{"formula": "monoclinic Y₃Sc₂InN₆", "sg": "C2, monoclinic", "case": "Sr-on-Y substitution (site 1 of 3), 1 in 9", "xc": "optB88-vdW", "computed largest spacing between adjacent energy levels near the Fermi level [eV]": 0.885, "computed HOMO-LUMO energy gap ΔEHL [eV]": 0.000}
{"formula": "monoclinic InGa₃Al₂P₆", "sg": "C2, monoclinic", "case": "neutral P self-interstitial, 36-atom cell", "xc": "DD-PBE0", "remark": "doubtful", "computed largest spacing between adjacent energy levels near the Fermi level [eV]": 0.632}
{"formula": "tetragonal Sr₂ZnTe₂F₂", "sg": "P-4m2, tetragonal", "xc": "DFT-HSE06", "computed largest spacing between adjacent energy levels near the Fermi level [eV]": 2.686, "computed HOMO-LUMO energy gap ΔEHL [eV]": 2.686}
{"formula": "tetragonal Li₂B₄O₇", "sg": "I4₁cd, tetragonal", "xc": "DFT-PBEsol", "computed largest spacing between adjacent energy levels near the Fermi level [eV]": 5.779, "computed HOMO-LUMO energy gap ΔEHL [eV]": 5.779, "experimental value": "optical gap = 7.3 eV (absorption edge)"}
{"formula": "AgP₂VS₆", "case": "Mg-on-P substitution in a sheet, 1 in 4", "xc": "DFT-PBEsol", "remark": "not the ground state; doubtful", "computed largest spacing between adjacent energy levels near the Fermi level [eV]": 0.211}
{"formula": "rhombohedral MgPbS₂", "sg": "R-3m, rhombohedral", "case": "Ga-on-Pb substitution, 1 in 16", "xc": "r2SCAN+rVV10", "computed largest spacing between adjacent energy levels near the Fermi level [eV]": 0.862, "computed HOMO-LUMO energy gap ΔEHL [eV]": 0.000}
{"formula": "HfSe3", "sg": "P21/m", "xc": "DFT-r2SCAN", "computed largest spacing between adjacent energy levels near the Fermi level [eV]": 0.519, "computed HOMO-LUMO energy gap ΔEHL [eV]": 0.519, "experimental value": "optical gap = 1.02 eV (ZrSe3 type, diffuse reflectance spectroscopy)"}
{"formula": "cubic Mg₂SiO₄", "sg": "Fd-3m, cubic", "xc": "DFT (LDA)", "computed largest spacing between adjacent energy levels near the Fermi level [eV]": 5.046, "computed HOMO-LUMO energy gap ΔEHL [eV]": 5.046, "experimental value": "Mg2SiO4 (forsterite, Pnma): band gap = 8.8 eV"}
{"formula": "monoclinic ordered Sn₀.₂₅Ge₀.₇₅Se₀.₈₇₅Te₀.₁₂₅", "sg": "Cm, monoclinic", "case": "Al-on-Ge substitution (site 1 of 5), 1 in 12", "xc": "TPSSh", "computed largest spacing between adjacent energy levels near the Fermi level [eV]": 0.345, "computed HOMO-LUMO energy gap ΔEHL [eV]": 0.345, "net μ_spin per cell [μ_B]": 1, "maximum local spin moment [μ_B]": 0.155}
{"formula": "fergusonite YNbO₄", "sg": "C2/c, monoclinic", "case": "As-on-Nb substitution, 1 in 4", "xc": "DFT-r2SCAN", "computed largest spacing between adjacent energy levels near the Fermi level [eV]": 4.408, "computed HOMO-LUMO energy gap ΔEHL [eV]": 4.408, "experimental value": "undoped YNbO4 (C2/c): optical gap = 4.3 eV (luminescence excitation spectrum)"}
{"formula": "orthorhombic BaCaMgTe₃", "sg": "Cmcm, orthorhombic", "case": "neutral Te vacancy defect (6-fold site), 36-atom cell", "xc": "DFT-r2SCAN", "computed largest spacing between adjacent energy levels near the Fermi level [eV]": 1.216, "computed HOMO-LUMO energy gap ΔEHL [eV]": 1.216}
{"formula": "monoclinic Ga₅Al₂Sb₇", "sg": "Cm, monoclinic", "case": "Sn-on-Ga substitution (site 5 of 5), 1 in 15", "xc": "DFT-HSE06", "computed largest spacing between adjacent energy levels near the Fermi level [eV]": 0.611, "computed HOMO-LUMO energy gap ΔEHL [eV]": 0.000}